With r²SCAN, we obtain for MnCu6Ga2 (C2/m) a states at the Fermi level per eV per atom of its element (Mn 3d) of 0.34, a states at the Fermi level per eV per atom of its element (Cu 3d) of 0.082, a states at the Fermi level per eV per atom of its element (Ga 4s) of 0.057 and a states at the Fermi level per eV per atom of its element (Ga 4p) of 0.40.
With r²SCAN, we obtain for Mg2Al (C2/m) a states at the Fermi level per eV per atom of its element (Al 3p) of 0.39.